According to DFT (PBEsol), Rh$_{2}$In$_{3}$ [#164] has a density of states within about 0.2 eV of the Fermi energy of 0.643 states/eV per atom, a G$_{H}$ of 48.23 GPa, a Young's modulus E in the Hill approximation of 129.0 GPa, an elastic constant C$_{11}$ of 197.4 GPa, an elastic constant C$_{12}$ of 101.1 GPa and an elastic constant C$_{13}$ of 86.29 GPa.